r²SCAN gives Ca3Al2Ge2 (Immm) a D_calc of 3.05 g/cm3, a decomposition energy ΔEd (compound minus competing phases) of -12 meV per atom, a cohesive energy Ec of 3.64 eV atom⁻¹ and a N(EF) of 0.25 per eV per atom.